First-principles data

Q: What does a dielectric-dependent hybrid + SOC give for the CaSnO₃–SrHfO₃ heterointerface grown on KTaO₃(001) (remark: this method failed a lab check: barrier for electrons)?
A: The conduction band discontinuity ΔEc (positive if higher in SrHfO₃) is 1.793 eV.

Task: estimate the a dielectric-dependent hybrid + SOC result for the BaₓSr₁₋ₓHfO₃ (x = 0.5)–BaZrO₃ heterointerface grown on BaZrO₃(001) (remark: this method failed a lab check: barrier for electrons).
Answer: conduction band discontinuity ΔEc (positive if higher in BaZrO₃) -0.649 eV

Task: estimate the HSE06 + SOC result for the GaAs₁₋ₓPₓ (x = 0.875)–AlₓGa₁₋ₓAs (x = 0.5) heterointerface grown on GaAs(001).
Answer: conduction band discontinuity ΔEc (positive if higher in Al₀.₅Ga₀.₅As) 0.286 eV, valence band discontinuity ΔEv (positive if higher in GaAs₀.₁₂₅P₀.₈₇₅) 0.056 eV, calculated bandgap of GaAs₀.₁₂₅P₀.₈₇₅ 1.615 eV and calculated bandgap of Al₀.₅Ga₀.₅As 1.956 eV

Task: estimate the HSE06 + SOC result for Al0.8125Ga0.1875P/AlAs0.1875P0.8125 on GaP(001).
Answer: conduction band discontinuity ΔEc (positive if higher in AlAs₀.₁₈₇₅P₀.₈₁₂₅) -0.118 eV, valence band discontinuity ΔEv (positive if higher in Al₀.₈₁₂₅Ga₀.₁₈₇₅P) -0.061 eV, calculated bandgap of Al₀.₈₁₂₅Ga₀.₁₈₇₅P 2.208 eV and calculated bandgap of AlAs₀.₁₈₇₅P₀.₈₁₂₅ 2.029 eV

Q: What does HSE06 + SOC give for the AlₓGa₁₋ₓSb (x = 0.0625)–In₀.₂₅Al₀.₇₅P₀.₁₈₇₅Sb₀.₈₁₂₅ heterointerface grown on GaSb(110)?
A: The conduction band discontinuity ΔEc (positive if higher in In₀.₂₅Al₀.₇₅P₀.₁₈₇₅Sb₀.₈₁₂₅) is 0.316 eV, the valence band discontinuity ΔEv (positive if higher in Al₀.₀₆₂₅Ga₀.₉₃₇₅Sb) is 0.401 eV, the calculated bandgap of Al₀.₀₆₂₅Ga₀.₉₃₇₅Sb is 0.640 eV and the calculated bandgap of In₀.₂₅Al₀.₇₅P₀.₁₈₇₅Sb₀.₈₁₂₅ is 1.357 eV.

Task: estimate the HSE06 + SOC result for In0.4375Ga0.5625As/GaP0.6875Sb0.3125 on GaAs(001).
Answer: conduction band discontinuity ΔEc (positive if higher in GaP₀.₆₈₇₅Sb₀.₃₁₂₅) 0.676 eV, valence band discontinuity ΔEv (positive if higher in In₀.₄₃₇₅Ga₀.₅₆₂₅As) -0.00477 eV, calculated bandgap of In₀.₄₃₇₅Ga₀.₅₆₂₅As 0.784 eV and calculated bandgap of GaP₀.₆₈₇₅Sb₀.₃₁₂₅ 1.46 eV

Task: estimate the a dielectric-dependent hybrid + SOC result for the BiAlO₃–La₀.₅Bi₀.₅Al₀.₂₅Ga₀.₇₅O₃ heterointerface grown on La₀.₅Bi₀.₅Al₀.₂₅Ga₀.₇₅O₃(001) (remark: this method failed a lab check: barrier for electrons).
Answer: conduction band discontinuity ΔEc (positive if higher in La₀.₅Bi₀.₅Al₀.₂₅Ga₀.₇₅O₃) 0.875 eV

Q: What does HSE06 + SOC give for the InAs₁₋ₓPₓ (x = 0.8125)–InₓGa₁₋ₓAs (x = 0.375) heterointerface grown on InP(001)?
A: The conduction band discontinuity ΔEc (positive if higher in In₀.₃₇₅Ga₀.₆₂₅As) is -0.209 eV, the valence band discontinuity ΔEv (positive if higher in InAs₀.₁₈₇₅P₀.₈₁₂₅) is -0.356 eV, the calculated bandgap of InAs₀.₁₈₇₅P₀.₈₁₂₅ is 1.166 eV and the calculated bandgap of In₀.₃₇₅Ga₀.₆₂₅As is 0.602 eV.

Task: estimate the HSE06 + SOC result for the InP–In₀.₅₆₂₅Al₀.₃₁₂₅Ga₀.₁₂₅As heterointerface grown on InP(001).
Answer: conduction band discontinuity ΔEc (positive if higher in In₀.₅₆₂₅Al₀.₃₁₂₅Ga₀.₁₂₅As) -0.026 eV, valence band discontinuity ΔEv (positive if higher in InP) -0.289 eV, calculated bandgap of InP 1.384 eV and calculated bandgap of In₀.₅₆₂₅Al₀.₃₁₂₅Ga₀.₁₂₅As 1.069 eV

Q: What does HSE06 + SOC give for Zn0.5625Cd0.1875Mg0.25Se/Zn0.8125Cd0.125Mg0.0625Se on Zn0.75Cd0.25Se(001)?
A: The conduction band discontinuity ΔEc (positive if higher in Zn₀.₈₁₂₅Cd₀.₁₂₅Mg₀.₀₆₂₅Se) is -0.00610 eV, the valence band discontinuity ΔEv (positive if higher in Zn₀.₅₆₂₅Cd₀.₁₈₇₅Mg₀.₂₅Se) is -0.160 eV, the calculated bandgap of Zn₀.₅₆₂₅Cd₀.₁₈₇₅Mg₀.₂₅Se is 2.32 eV and the calculated bandgap of Zn₀.₈₁₂₅Cd₀.₁₂₅Mg₀.₀₆₂₅Se is 2.16 eV.

Q: What does HSE06 + SOC give for the GaAs₁₋ₓPₓ (x = 0.5)–ZnS₁₋ₓSeₓ (x = 0.625) heterointerface grown on GaAs₀.₅P₀.₅(110) (remark: this method failed a lab check: barrier for electrons)?
A: The conduction band discontinuity ΔEc (positive if higher in ZnS₀.₃₇₅Se₀.₆₂₅) is -0.327 eV.

Q: What does HSE06 + SOC give for the InAs–In₀.₆₈₇₅Al₀.₃₁₂₅As₀.₆₈₇₅Sb₀.₃₁₂₅ heterointerface grown on InAs(110)?
A: The conduction band discontinuity ΔEc (positive if higher in In₀.₆₈₇₅Al₀.₃₁₂₅As₀.₆₈₇₅Sb₀.₃₁₂₅) is 0.493 eV, the valence band discontinuity ΔEv (positive if higher in InAs) is -0.159 eV, the calculated bandgap of InAs is 0.300 eV and the calculated bandgap of In₀.₆₈₇₅Al₀.₃₁₂₅As₀.₆₈₇₅Sb₀.₃₁₂₅ is 0.634 eV.